Formula  Symmetry  Case  expt.  Functional  Result
ordered CuInTe$_{1.5}$S$_{0.5}$  No. 5  Sn$_\text{In}$ defect  -  DD-RSH-CAM  (+1/0) charge transition level above the VBM 0.91 eV; donor ionization energy (+1/0) 0.34 eV; acceptor ionization energy (0/−1) 1.02 eV; (0/−1) charge transition level below the CBM 0.23 eV
cubic KZnF$_3$ (100)/monoclinic Li$_3$TaO$_4$ (001) heterostructure  -  -  -  r2SCAN+rVV10 with HSE06 band edges  ΔE$_v$ (KZnF$_3$ relative to Li$_3$TaO$_4$) -1.02 eV; ΔE$_c$ (KZnF$_3$ relative to Li$_3$TaO$_4$) -0.803 eV
Ta$_5$Co intermetallic  No. 123  -  -  PBEsol+DMFT  largest paramagnetic-state d-shell local moment at long times 0.311 μ_B; instantaneous d-shell moment (maximum over sites) 1.520 μ_B; mass enhancement m*/m 1.119
Y$_2$ZnBi$_4$ intermetallic  No. 115  -  -  r2SCAN+rVV10  shortest Zn–Bi distance 2.73 Å; NN Bi–Bi separation 3.17 Å; shortest Y–Zn distance 3.27 Å
Sc2O3  Ia-3  Co migration by the interstitial mechanism, bixbyite, charge +1, unpaired electrons: 2  -  hybrid DFT (HSE06)  three-dimensional migration energy 1.51 eV
K2PtAs2  Cmcm  -  -  r2SCAN+rVV10  per-axis rms displacement of K atoms from equilibrium at 0 K 0.067 Å; per-axis rms displacement of Pt atoms from equilibrium at 0 K 0.041 Å; per-axis rms displacement of As atoms from equilibrium at 0 K 0.048 Å
Cs2PbCl6  Fm-3m  -  -  r2SCAN+rVV10  shear elastic modulus 8 GPa; Young's modulus 21 GPa
ScPaS4  C2/m  -  -  r2SCAN+rVV10  hole mass 7° off the ab-plane normal 0.52 m_e; m$_h$* along b 0.96 m_e; m* of holes at 7° from the a-axis 3.7 m_e
Ca$_2$ScPd$_2$ intermetallic  No. 127  -  -  DFT (r2SCAN)  interband part of Im ε(ω) at a photon energy of 0.5 eV 63; interband part of Im ε(ω) at a photon energy of 0.75 eV 37; interband part of Im ε(ω) at a photon energy of 1 eV 41; interband part of Im ε(ω) at a photon energy of 1.25 eV 26; interband part of Im ε(ω) at a photon energy of 1.5 eV 18; interband part of Im ε(ω) at a photon energy of 2 eV 12
tetragonal InGaAs$_2$ (112) [zincblende (110)] on monoclinic BiScO$_3$ (010)  -  -  -  r2SCAN+rVV10  interfacial work of separation 0.825 J/m2; shortest interatomic distance across the interface 1.82 Å; dipole-induced potential shift at the interface 0.541 eV
Al1 Mg1 O5 P1  No. 14  -  Al1 Mg1 O5 P1 (α, monoclinic): density = 2.708 g/cm³ (298 K, calculated from X-ray cell)  r2SCAN+rVV10  density 2.74 g/cm^3; E$_{compound}$ − E$_{competing}$ phases 11 meV per atom; E$_{coh}$ per atom 5.90 eV/atom
CaY2Pd2  P4/mbm  -  -  DFT (r2SCAN)  Ca 3d projected DOS at the Fermi level (states/eV per Ca atom) 0.64; Y 4d projected DOS at the Fermi level (states/eV per Y atom) 1.15; Pd 4d projected DOS at the Fermi level (states/eV per Pd atom) 0.14